{"formula": "NbAu3Te4", "sg": "P-43m", "case": "holes", "xc": "HSE06 with spin–orbit coupling", "maximum power factor per unit relaxation time (PF/τ) for Seebeck magnitudes ≥ 100 μV/K at 300 K [×10¹⁰ W/(m K² s)]": 4.5, "maximum power factor per unit relaxation time (PF/τ) for Seebeck magnitudes ≥ 100 μV/K at 600 K [×10¹⁰ W/(m K² s)]": 15}
{"formula": "PdCaF6", "sg": "R-3", "case": "electrons", "xc": "r2SCAN with spin–orbit coupling", "remark": "The electrons are so heavy that they may hop rather than move in bands, which the calculation assumes", "maximum S²σ/τ at 300 K [×10¹⁰ W/(m K² s)]": 18, "maximum S²σ/τ at 600 K [×10¹⁰ W/(m K² s)]": 16, "maximum S²σ/τ at 900 K [×10¹⁰ W/(m K² s)]": 12}
{"formula": "LiSmCu2P2", "sg": "P-3m1", "case": "holes", "xc": "r2SCAN with spin–orbit coupling", "remark": "The undoped crystal's own electrons and holes change the coefficient by 10 μV/K or more up to 10²¹ per cm³ at 300 K, up to 10²¹ at 600 K and up to 10²¹ at 900 K, and the second set's often at heavier doping and lower temperature too. Those values, of which some even have their sign reversed, hang on the overlap, and on giving electrons and holes the same relaxation time. r2SCAN can close a real gap. In the DFT code and without spin-orbit coupling, HSE06 gives these bands no gap", "maximum S²σ/τ at 300 K [×10¹⁰ W/(m K² s)]": 1.5, "maximum S²σ/τ at 600 K [×10¹⁰ W/(m K² s)]": 5.9, "maximum S²σ/τ at 900 K [×10¹⁰ W/(m K² s)]": 13}
{"formula": "Hg3AsS4Cl", "sg": "P6_3mc", "case": "holes", "xc": "r2SCAN with spin–orbit coupling", "maximum S²σ/τ at 600 K [×10¹⁰ W/(m K² s)]": 20, "maximum S²σ/τ at 900 K [×10¹⁰ W/(m K² s)]": 25}
{"formula": "Ag2BaGeSe3S", "sg": "P1", "case": "holes", "xc": "HSE06 with spin–orbit coupling", "maximum S²σ/τ at 300 K [×10¹⁰ W/(m K² s)]": 2.7, "maximum S²σ/τ at 600 K [×10¹⁰ W/(m K² s)]": 7.3, "maximum S²σ/τ at 900 K [×10¹⁰ W/(m K² s)]": 13}
{"formula": "half-Heusler LuNiSb", "sg": "F-43m", "case": "holes", "xc": "r2SCAN with spin–orbit coupling", "remark": "The undoped crystal's own electrons and holes change the coefficient by 10 μV/K or more up to 10¹⁸ per cm³ at 300 K, up to 10¹⁹ at 600 K and up to 10²⁰ at 900 K, and the second set's often at heavier doping and lower temperature too. Those values hang on the gap, and on giving electrons and holes the same relaxation time. HSE06 gives these bands a gap of 0.31 eV", "maximum S²σ/τ at 300 K [×10¹⁰ W/(m K² s)]": 10, "maximum S²σ/τ at 600 K [×10¹⁰ W/(m K² s)]": 27, "maximum S²σ/τ at 900 K [×10¹⁰ W/(m K² s)]": 46}
{"formula": "Pd3Bi2S2", "sg": "C2/m", "case": "electrons", "xc": "HSE06 with spin–orbit coupling", "maximum S²σ/τ at 300 K [×10¹⁰ W/(m K² s)]": 0.45, "maximum S²σ/τ at 600 K [×10¹⁰ W/(m K² s)]": 1.5, "maximum S²σ/τ at 900 K [×10¹⁰ W/(m K² s)]": 2.6}
{"formula": "CdCu2SiS4", "sg": "I-42m", "case": "electrons", "xc": "r2SCAN with spin–orbit coupling", "maximum S²σ/τ at 300 K [×10¹⁰ W/(m K² s)]": 1.9, "maximum S²σ/τ at 600 K [×10¹⁰ W/(m K² s)]": 5.1, "maximum S²σ/τ at 900 K [×10¹⁰ W/(m K² s)]": 15}
{"formula": "sodium metasilicate (Na2SiO3)", "sg": "Cmc2_1", "case": "holes", "xc": "r2SCAN with spin–orbit coupling", "maximum S²σ/τ at 300 K [×10¹⁰ W/(m K² s)]": 21, "maximum S²σ/τ at 600 K [×10¹⁰ W/(m K² s)]": 26, "maximum S²σ/τ at 900 K [×10¹⁰ W/(m K² s)]": 24}
{"formula": "Bi4Sr3BaO12", "sg": "P1", "case": "electrons", "xc": "HSE06 with spin–orbit coupling", "maximum power factor per unit relaxation time (PF/τ) for Seebeck magnitudes ≥ 100 μV/K at 300 K [×10¹⁰ W/(m K² s)]": 2.5, "maximum power factor per unit relaxation time (PF/τ) for Seebeck magnitudes ≥ 100 μV/K at 600 K [×10¹⁰ W/(m K² s)]": 18}
{"formula": "chalcopyrite cadmium tin arsenide", "sg": "I-42d", "case": "electrons", "xc": "r2SCAN with spin–orbit coupling", "remark": "The undoped crystal's own electrons and holes change the coefficient by 10 μV/K or more up to 10¹⁸ per cm³ at 600 K and up to 10¹⁹ at 900 K, and the second set's often at heavier doping and lower temperature too. Those values hang on the gap, and on giving electrons and holes the same relaxation time. r2SCAN usually makes a gap too narrow. HSE06 gives these bands a gap of 0.25 eV", "maximum S²σ/τ at 300 K [×10¹⁰ W/(m K² s)]": 0.44, "maximum S²σ/τ at 600 K [×10¹⁰ W/(m K² s)]": 1.5, "maximum S²σ/τ at 900 K [×10¹⁰ W/(m K² s)]": 3.7}
{"formula": "TiBa2S4", "sg": "Pnma", "case": "holes", "xc": "r2SCAN with spin–orbit coupling", "maximum S²σ/τ at 300 K [×10¹⁰ W/(m K² s)]": 14, "maximum S²σ/τ at 600 K [×10¹⁰ W/(m K² s)]": 26, "maximum S²σ/τ at 900 K [×10¹⁰ W/(m K² s)]": 29}
{"formula": "titanium trisulfide (TiS3)", "sg": "Cmcm", "case": "electrons", "xc": "r2SCAN with spin–orbit coupling", "remark": "The undoped crystal's own electrons and holes change the coefficient by 10 μV/K or more up to 10¹⁹ per cm³ at 600 K and up to 10²⁰ at 900 K, and the second set's often at heavier doping and lower temperature too. Those values, of which some even have their sign reversed, hang on the gap, and on giving electrons and holes the same relaxation time. r2SCAN usually makes a gap too narrow. HSE06 gives these bands a gap of 1.00 eV", "maximum S²σ/τ at 300 K [×10¹⁰ W/(m K² s)]": 5.9, "maximum S²σ/τ at 600 K [×10¹⁰ W/(m K² s)]": 16, "maximum S²σ/τ at 900 K [×10¹⁰ W/(m K² s)]": 30}
{"formula": "CaSr2Te3", "sg": "P-3m1", "case": "holes", "xc": "r2SCAN with spin–orbit coupling", "maximum S²σ/τ at 300 K [×10¹⁰ W/(m K² s)]": 5.2, "maximum S²σ/τ at 600 K [×10¹⁰ W/(m K² s)]": 13}
{"formula": "barium calcium tungstate (Ba2CaWO6)", "sg": "C2/m", "case": "electrons", "xc": "r2SCAN with spin–orbit coupling", "maximum S²σ/τ at 300 K [×10¹⁰ W/(m K² s)]": 16, "maximum S²σ/τ at 600 K [×10¹⁰ W/(m K² s)]": 41, "maximum S²σ/τ at 900 K [×10¹⁰ W/(m K² s)]": 58}
{"formula": "AIS (AgInS2)", "sg": "R-3m", "case": "holes", "xc": "HSE06 with spin–orbit coupling", "maximum S²σ/τ at 300 K [×10¹⁰ W/(m K² s)]": 63, "maximum S²σ/τ at 600 K [×10¹⁰ W/(m K² s)]": 140, "maximum S²σ/τ at 900 K [×10¹⁰ W/(m K² s)]": 220}